Computed values

Calculations on NaSr3SbO6 [R-3c] (element: Sb) with r²SCAN, harmonic yield an upper-to-lower edge frequency ratio of the lowest phonon band gap (r2SCAN, 1 if no gap) of 1.04, an E_ZPE (r2SCAN) of 54.7 meV/atom, a DFT (r2SCAN) vibrational entropy at T = 298 K of 252 J/(mol K), an average vibrational frequency of Sb (r2SCAN) of 244 cm-1, a ⟨F⟩_Sb (r²SCAN) of 591 N/m and a square root of the one-axis MSD of antimony atoms at 0 K calculated with the r²SCAN functional of 0.0288 Å.
With r²SCAN+rVV10, harmonic, we obtain for ScAlSe3 [C2/m] an upper-to-lower edge frequency ratio of the lowest phonon band gap (r2SCAN, 1 if no gap) of 1.06, an E_ZPE (r2SCAN) of 34.8 meV/atom and a DFT (r2SCAN) vibrational entropy at T = 298 K of 164.5 J/(mol K).